Computed values

[r2SCAN+U+rVV10] trigonal CsMnSbCl6 [P312]: ΘCW = -1.6 K
[DFT (r2SCAN)] monoclinic Ba6Cu2Sn7 [C2/m]: DOS(EF) (with SOC) = 0.60 per eV per atom
[DFT (r2SCAN)] Pa [I4/mmm]: hyperbolic bandwidth = 0.00 eV, average interband ε₂ between 800 and 2500 nm = 66
[r2SCAN+rVV10] PaF5 [I4/m]: bulk modulus B0 = 31 GPa
[r2SCAN with HSE06 band edges] a-HfO2 covered by largely disordered IrTl, with 4.5 interfacial O atoms per nm² (remark: a learned potential made the glass; doubtful): Schottky barrier Φp = 2.857 eV
[hybrid DFT (HSE06)] monoclinic Ag2Ga2Se3S [C2]: calculated Eg (direct) = 1.59 eV, calculated band gap including spin-orbit coupling = 1.55 eV, mass density = 5.35 g/cm^3, formation energy ΔEcp relative to the most competing phases = 3 meV/atom
[r2SCAN+rVV10] CsPuHCl6 [P1]: net magnetic moment μ = 0.44 Bohr magnetons per atom
[r2SCANh] monoclinic Sr3Al2As3P [C2], [100] axis strained uniaxially by -1.2%: calculated VBM–CBM gap = 2.06 eV
[DFT (r2SCAN)] B2 PdCu [Pm-3m]: electron-phonon mass enhancement parameter λ = 0.100, mean free path of electrons at 300 K = 34.47 nm
[DFT (r2SCAN)] orthorhombic Sc2TiIn [Cmcm]: second-order elastic constant C44 = 32.8 GPa, second-order elastic constant C55 = 49.7 GPa, second-order elastic constant C66 = 41.4 GPa
[r2SCAN+U] trigonal NaTlWF6 [P-31c]: formation energy per atom = -2.64 eV/atom
[DFT (r2SCAN)] rhombohedral ZnHfO3 [R-3], (0001) facet: surface energy σ = 0.58 J/m^2